DFT results

r2SCAN run on Ba2Pt2In3Sn (Cm) finished: unit-cell volume (Z = 2) = 437.1 Å³, volume per atom = 27.32 Å³
PBEsol run on Pt3Hf2 (I4/mmm) finished: unit cell volume = 172.9 Å³, number of formula units Z = 2
PET-OMAD-S (machine-learned potential) run on Al3B3N5As (Amm2) finished: unit cell volume = 273.4 Å³, number of formula units Z = 2, volume per atom = 11.39 Å³
OFR2 run on CoFe4 (I4/mmm) finished: unit-cell volume = 111.4 Å³, number of formula units Z = 2
HSE06 run on B2 RhAl (Pm-3m) finished: unit cell volume = 26.16 Å³, number of formula units Z = 1
r2SCAN+rVV10 run on AuPSe4 (P42/mcm) finished: unit cell volume (Z = 2) = 390.4 Å³
r2SCAN run on zinc sulfate (I-4) finished: volume of the conventional unit cell = 179.3 Å³, number of atoms in the cell = 12, volume per atom = 14.94 Å³
SevenNet-0 (machine-learned potential) run on MnFeVGeN (Fmmm) finished: unit cell volume (40 atoms) = 447.0 Å³